According to r2SCAN meta-GGA, Bi2MgPd2Zr [No. 122] has an electric field gradient V_zz at Mg of 0.09 ×10²¹ V/m², a (V_xx − V_yy)/V_zz at the Mg site of 0.00, a magnitude of e²qQ/h at the Mg site of 0.412 MHz, a highest Mg NQR frequency of 0.124 MHz, an electric field gradient V_zz at Bi of -18.5 ×10²¹ V/m² and a (V_xx − V_yy)/V_zz at the Bi site of 0.70.

At the r²SCAN+rVV10 level, ordered CdTe0.25Se0.75 [No. 160] shows an electric field gradient V_zz at Te of 9.76 ×10²¹ V/m² and a (V_xx − V_yy)/V_zz at the Te site of 0.00.